Calculated properties

- CrVO4 in P43, transition: Curie: r2SCAN+U fit to orders MFA Curie temperature from a fit to different magnetic orderings 98 K, Weiss temperature θ from a fit to spin-configuration energies 98 K, spin-wave bandwidth (total-energy mapping method) 32 meV, spin-wave stiffness D from energy mapping 39 meV Å²
- KCrF6 in R-3: r2SCAN+U fit to orders, mean field MFA Curie temperature from a fit to different magnetic orderings 2 K
- FeRhF6 in R-3: r2SCAN+U fit to orders, mean field MFA Curie temperature from a fit to different magnetic orderings 29 K